Computed values

Q: What does r2SCAN+rVV10 give for Sc2Se4Sn [Fd-3m]?
A: The cell volume (56 atoms) is 1528 Å³.